| compound | space group | system | method | remark | result |
|---|---|---|---|---|---|
| PrBi<sub>2</sub>O<sub>4</sub>Cl | P4/mmm, tetragonal | - | DFT (r2SCAN) | - | frequency of the most intense IR-active phonon 269 1/cm; infrared intensity I<sub>IR</sub> of the strongest IR-active phonon 4724 km/mol; total infrared intensity 7213 km/mol; largest ω<sub>LO</sub> among the polar modes 527 1/cm |
| K<sub>2</sub>Ni<sub>3</sub>PdF<sub>12</sub> | R-3m, rhombohedral | - | r2SCAN+U | - | convex hull distance ΔE<sub>hull</sub> 75 meV atom⁻¹; crystal density 3.63 g/cm3 |
| Ba<sub>3</sub>GeSn<sub>2</sub>O<sub>9</sub> | P-3m1, trigonal | using the Ba<sub>3</sub>PbSn<sub>2</sub>O<sub>9</sub> cell parameters | DFT (r2SCAN) | - | lowest ω<sub>opt</sub>(Γ) (< 0 if imaginary) 83.74 1/cm |
| NaSmTe2 | R-3m | - | r2SCAN+SOC | The undoped crystal's own electrons and holes change the coefficient by 10 μV/K or more up to 10¹⁸ per cm³ at 900 K, and the second set's often at heavier doping and lower temperature too. Those values hang on the gap, and on giving electrons and holes the same relaxation time. r2SCAN usually makes a gap too narrow. In the DFT code and without spin-orbit coupling, HSE06 gives these bands a gap of 1.72 eV | σ<sub>a</sub>/τ (undoped, 600 K) 0.00017 ×10¹⁸ per Ω m s; σ<sub>a</sub>/τ (undoped, 900 K) 0.012 ×10¹⁸ per Ω m s; relaxation-time-normalized electrical conductivity of the undoped crystal parallel to the c axis at 600 K 8.8e-05 ×10¹⁸ per Ω m s; relaxation-time-normalized electrical conductivity of the undoped crystal parallel to the c axis at 900 K 0.0063 ×10¹⁸ per Ω m s |
| Ga_Si substitutional defect at the Si(110)-SiO<sub>2</sub> interface, graded-interface model | - | 1.59 x 10^14 cm^-2 | DFT (r2SCAN) | energies inside the insulator are largely the cost of charging the slab; an idealized interface; this method failed its lab check | ΔE vs. main interface site (Si site, Si interior) 0.12 eV; E(Si site, 5th atomic layer of Si) − E(main interface site) 0.12 eV; energy difference ΔE (substitutional site in the 2nd Si atomic plane minus main interfacial site) 0.00 eV; energy difference ΔE for Si-site substitution in the first Si atomic layer, measured from the main interface site 0.27 eV; dopant energy on the Si sublattice deep inside SiO<sub>2</sub>, relative to the primary interface site 4.77 eV; interstitial energy in the SiO<sub>2</sub> interior with respect to the main interface site 2.02 eV |
| B2 YRh | Pm-3m | - | DFT (r2SCAN) | - | ε<sub>2</sub> at 3 eV excluding the intraband (Drude) term 9.0; ε<sub>2</sub> at 5 eV excluding the intraband (Drude) term 9.4 |
| Zr<sub>6</sub>Ru<sub>7</sub>Al<sub>16</sub> | Fm-3m, cubic | - | DFT (r2SCAN) | - | formation energy -0.7 eV per atom |
| TiCoCuIn | F-43m, cubic | - | DFT (r2SCAN) | - | PDOS(E<sub>F</sub>) of titanium 3d orbitals per eV per atom of Ti 0.90; PDOS(E<sub>F</sub>) of cobalt 3d orbitals per eV per atom of Co 0.42; PDOS(E<sub>F</sub>) of copper 3d orbitals per eV per atom of Cu 0.16; PDOS(E<sub>F</sub>) of indium 5s orbitals per eV per atom of In 0.009; PDOS(E<sub>F</sub>) of indium 5p orbitals per eV per atom of In 0.14 |